Computed values

Formula, Functional, Remark, Result
Fm-3m NaF(100) on R-3m RbHoSe2(10-14), r2SCAN+rVV10 with HSE06 band edges, 4f levels left out, valence band step from RbHoSe2 to NaF -4.99 eV; conduction band step from RbHoSe2 to NaF 1.29 eV
trigonal La2O3(0001)/trigonal SrMg2N2(0001) heterostructure, r2SCAN+rVV10 with HSE06 band edges, -, valence band step from SrMg2N2 to La2O3 -2.16 eV; conduction band step from SrMg2N2 to La2O3 0.17 eV
"cubic BeSe(110)/scheelite CaWO4(001) heterostructure, coincidence cell 2", r2SCAN+rVV10 with HSE06 band edges, -, valence band step from CaWO4 to BeSe 3.66 eV; conduction band step from CaWO4 to BeSe 1.41 eV
hexagonal MoSe2(0001)/cubic GeTe(111) heterostructure, r2SCAN+rVV10 with HSE06 band edges, -, valence band step from GeTe to MoSe2 -0.824 eV; conduction band step from GeTe to MoSe2 0.295 eV
cubic ErNiSb(110)/tetragonal BiOF(001) heterostructure, r2SCAN+rVV10 with HSE06 band edges, 4f levels left out, valence band step from BiOF to ErNiSb 3.04 eV; conduction band step from BiOF to ErNiSb -0.765 eV
cubic KCl(100)/trigonal CaCd2As2(0001) heterostructure, r2SCAN+rVV10 with HSE06 band edges, -, valence band step from CaCd2As2 to KCl -3.87 eV; conduction band step from CaCd2As2 to KCl 1.82 eV
tetragonal HgCdTe2(100) [zincblende (110)]/tetragonal Si3Ge(112) [diamond structure (110)] heterostructure, r2SCAN+rVV10 with HSE06 band edges, -, valence band step from Si3Ge to HgCdTe2 -0.35 eV; conduction band step from Si3Ge to HgCdTe2 -0.74 eV
cubic SrO(100)/cubic KZnF3(100) heterostructure, r2SCAN+rVV10 with HSE06 band edges, -, valence band step from KZnF3 to SrO 1.53 eV; conduction band step from KZnF3 to SrO -0.0732 eV
cubic BaF2(111)/orthorhombic Ag2O3(110) heterostructure, r2SCAN+rVV10 with HSE06 band edges, -, valence band step from Ag2O3 to BaF2 -1.84 eV; conduction band step from Ag2O3 to BaF2 5.30 eV
rhombohedral RbLuO2(10-14)/orthorhombic Y3TaO7(110) heterostructure, r2SCAN+rVV10 with HSE06 band edges, -, valence band step from Y3TaO7 to RbLuO2 0.514 eV; conduction band step from Y3TaO7 to RbLuO2 0.619 eV
"Fm-3m NaI(100) on I4/mcm RbN3(112), fit 4", r2SCAN+rVV10 with HSE06 band edges, -, valence band step from RbN3 to NaI 0.164 eV; conduction band step from RbN3 to NaI -0.927 eV
tetragonal Sr2TiO4(001)/emplectite BiCuS2(001) heterostructure, r2SCAN+rVV10 with HSE06 band edges, -, valence band step from BiCuS2 to Sr2TiO4 -0.602 eV; conduction band step from BiCuS2 to Sr2TiO4 1.73 eV
"chalcopyrite MgGeP2(110)/tetragonal CdSiAs2(110) heterostructure, coincidence cell 2", r2SCAN+rVV10 with HSE06 band edges, this method missed its lab check, valence band step from CdSiAs2 to MgGeP2 -0.51 eV; conduction band step from CdSiAs2 to MgGeP2 0.12 eV
orthorhombic Sr3P4(100)/cubic BaSnO3(100) heterostructure, r2SCAN+rVV10 with HSE06 band edges, -, valence band step from BaSnO3 to Sr3P4 2.57 eV; conduction band step from BaSnO3 to Sr3P4 1.49 eV
TiSi2-type RuAl2(001)/cubic SiC2N4(111) heterostructure, r2SCAN+rVV10 with HSE06 band edges, -, valence band step from SiC2N4 to RuAl2 3.14 eV; conduction band step from SiC2N4 to RuAl2 -1.82 eV
R3m BaTiO3(11-20) on Fm-3m PbS(100), r2SCAN+rVV10 with HSE06 band edges, -, valence band step from PbS to BaTiO3 -2.50 eV